First-principles data

An isolated Sn solute atom in Ta3W (space group Immm) was studied in r2SCAN meta-GGA, where its E_sol(Sn_W) equals 0.17 eV, its ΔH_sol(Sn on W site) at saturation equals 0.79 eV and its change in supercell volume on replacing one tungsten atom with tin equals 5.0 Å^3.